Computed values

## YAuSe2 (R-3m, no. 166)
r2SCAN meta-GGA results
unit cell volume (hexagonal axes, Z = 3): 364.1 Å³
volume per atom: 30.34 Å³

## Re3MoS3Se2Te3 (Cm, no. 8)
PBE+D3(BJ) results
unit cell volume (24 atoms): 486.8 Å³

## TiZrGe (Cmcm)
DFT (PBE) results
unit cell volume (12 atoms): 222.2 Å³

## Cu3Au-type ScPt3
WC results
unit cell volume: 62.07 Å³
number of atoms in the cell: 4

## TiNb3CN3 (P3m1, no. 156)
DFT (PBEsol) results
unit cell volume (8 atoms): 84.03 Å³

## MoPdPt (Imm2, no. 44)
r2SCAN meta-GGA results
unit cell volume: 89.70 Å³
number of atoms in the cell: 6

## TeO2 (Ima2, no. 46)
r2SCAN meta-GGA results
unit cell volume (24 atoms): 405.8 Å³

## Ti5Cu (Cmmm, no. 65)
DFT (PBEsol) results
unit cell volume: 187.2 Å³
number of formula units Z: 2

## ScGa4AlN6 (P3m1, no. 156)
DFT (PBE) results
unit cell volume: 144.7 Å³
number of formula units Z: 1

## SrCu2O4 (Pmna)
PBEsol+U results
unit cell volume (14 atoms): 188.8 Å³

## ordered In0.5Ga0.5P (P3m1, no. 156)
CHGNet 0.3.0+D3(BJ) (machine-learned potential) results
unit cell volume: 89.25 Å³
number of atoms in the cell: 4

## BaSrZnSeO6 (F-43m, no. 216)
DFT (PBEsol) results
unit cell volume (40 atoms): 480.9 Å³

## Na2NiZnO4 (P2/m)
SOGGA results
unit cell volume (Z = 1): 80.63 Å³

## KMnP2S7 (C2, no. 5)
PET-OMat-S (machine-learned potential) results
unit cell volume (Z = 2): 547.2 Å³
volume per atom: 24.87 Å³

## WSi4C5 (P3m1, no. 156)
r2SCAN meta-GGA results
unit cell volume: 108.5 Å³
number of atoms in the cell: 10

## GeSn8C (Cm)
PET-OMat-S (machine-learned potential) results
unit cell volume (20 atoms): 608.9 Å³